Simulation summary

- Na4GaI5 in I4/m: MACE-MPA-0 (machine-learned potential) cell volume (Z = 2) 710.2 Å³
- In2AlGaAs2Sb2 in Pm: r2SCAN+D4 cell volume 226.8 Å³, number of formula units Z 1
- InAs: RPBE cell volume 245.5 Å³, number of formula units Z 4, volume per atom 30.69 Å³
- CaRuN3 in Cmcm: DFT-PBEsol cell volume 267.5 Å³, number of atoms in the cell 20, volume per atom 13.37 Å³
- Zn6NPBi2 in Fm-3m: DFT-r2SCAN cell volume 729.5 Å³, number of formula units Z 4
- GaSnTe2 in P4/mmm: DFT-r2SCAN cell volume 115.8 Å³, number of formula units Z 1
- BaZn2N2 in I4/mcm: DFT-HSE06 cell volume (Z = 4) 349.6 Å³, volume per atom 17.48 Å³
- NIO5 in Cm: r2SCAN+rVV10 cell volume 241.2 Å³, number of atoms in the cell 14
- Ni5Cu2 in Immm: DFT-r2SCAN cell volume (14 atoms) 150.5 Å³
- Pr2Sn2O7 in Fd-3m: DFT-r2SCAN cell volume 1215 Å³, number of atoms in the cell 88, volume per atom 13.81 Å³
- Li4Dy3TmS8 in R-3m: DFT-r2SCAN cell volume (hexagonal axes) 968.6 Å³, number of atoms in the cell 48, volume per atom 20.18 Å³
- HfAs2 in Pnma: DFT-r2SCAN cell volume (12 atoms) 225.6 Å³
- Zn6SeTe5 in Cmmm: DFT-PBEsol cell volume 528.5 Å³, number of atoms in the cell 24
- Sm2MgGe2 in P4/mbm: DFT-PBE cell volume 237.7 Å³, number of formula units Z 2
- Ti2RuZn in P4/mmm: DFT-r2SCAN cell volume 59.28 Å³, number of formula units Z 1
- Na3FeH7 in P4_2/mnm: DFT-r2SCAN cell volume (Z = 4) 430.3 Å³